{"compound": "SrLaRh₂O₆", "space_group": "Imm2, no. 44", "method": "DFT-r2SCAN", "magnetic moment per formula unit [μB]": 1.0}